Calculated properties

Crystal, Symmetry, System, Method, Remark, Result
MnFeZn, I4mm, -, r²SCAN, -, permittivity at 633 nm (ε1) -4.2; permittivity at 633 nm (ε2) 15
ScAlCO, No. 186, "chromium incorporated on the scandium sublattice, growth conditions giving the lowest defect formation energy", r2SCAN with HSE06 band edges, further charges may be stable, formation energy with Fermi level at valence band top (charge +3) 1.96 eV; formation energy with Fermi level at valence band top (charge +2) 1.39 eV; formation energy with Fermi level at valence band top (charge +1) 1.23 eV; formation energy with Fermi level at valence band top (charge 0) 1.00 eV